Calculated properties

Compound; Space group; System; Method; Computed band gap [eV]
Cd3Au4Nb2; P-3m1; using the Zr2Au4Cd3 cell parameters; HSEsol; 0.00
AlPd5Ge; P4/mmm; using the Pd5SnGe cell parameters; hybrid DFT (HSE06); 0.00
Sr2ScZrO6; C2/m; -; hybrid DFT (HSE06); 0.00
BaSrAg2Se2F2; P4mm; -; hybrid DFT (HSE06); 2.13
Cu2SrTe2; I4/mmm; +1.2% [100] uniaxial strain; hybrid DFT (HSE06); 1.13
InNi12Zr3; P4/mmm; -; DFT (r2SCAN); 0.00
Li2TlGaTe4; I-4; -; DFT (r2SCAN); 1.24
RhSr2CdO5; Immm; (001) plane strained biaxially by -1.5%; hybrid DFT (HSE06); 0.00
NH4In(C2O4)2·2H2O; P6222; -; hybrid DFT (HSE06); 5.34
Cs2RbAgCl4; Cmcm; -; hybrid DFT (HSE06); 4.57
WLa2N4; Fddd; -; hybrid DFT (HSE06); 2.41
NpF3; P63/mmc; -; hybrid DFT (HSE06); 3.97
Mg14CoCrO16; Pmmm; -; hybrid DFT (HSE06); 0.00
Al4SbAs3; P-43m; -; hybrid DFT (HSE06); 1.36
InAlGa6SrBa; Imm2; (010) plane strained biaxially by +1%; DFT (r2SCAN); 0.00
CeAg2NaCl8; P2/m; -; hybrid DFT (HSE06); 0.30